DFT results

When YMgAu2Zn2 (#164) is calculated with r2SCAN, the energy above the convex hull is 0.0 meV/atom, the energy of cohesion is 3.21 eV atom⁻¹, the density of states at the Fermi level is 0.42 per eV per atom, the bare electronic specific heat coefficient γ is 5.88 mJ/(mol K²), the volumetric mass density is 9.33 g/cm3 and the ΔEf with SOC is -0.629 eV atom⁻¹.

When ZrSb2 (#140) is calculated with r²SCAN, harmonic, at constant volume, the isochoric heat capacity at 298 K from r2SCAN harmonic lattice dynamics is 72.0 J/(mol K).

We ran r2SCAN on NaTl2AgF8 (#119) and found that its energy above the convex hull is 17 meV/atom, its energy of cohesion is 3.31 eV atom⁻¹, its density of states at the Fermi level is 0.13 per eV per atom, its bare electronic specific heat coefficient γ is 3.7 mJ/(mol K²), its volumetric mass density is 7.11 g/cm3 and its ΔEf with SOC is -2.020 eV atom⁻¹.

We ran PBEsol+DMFT on BaIrRhP2 (I-4m2) and found that its γ is 6.160 mJ/(mol K²).